| formula | space group | theory | result |
|---|---|---|---|
| NaLi2V6O12 | No. 147 | PBE+U | volume of the unit cell 214.2 Å³; number of formula units Z 1 |
| Zn2HgSeTe2 | No. 8 | MACE-MPA-0 (machine-learned potential) | volume of the unit cell (12 atoms) 358.1 Å³ |